Calculated properties

Within r2SCAN, the Zr-Ru-Zn compound Zr5Ru4Zn (space group No. 123) is found to have a unscreened plasma energy of free electrons of 2.84 eV, a least unscreened plasma energy over polarisations of 1.94 eV, a lowest plasmon of 13.44 eV, a sunlight absorbed by an opaque piece of 44 %, a daylight through a 10 nm film of 20 % and a width of hyperbolic range of 0.00 eV.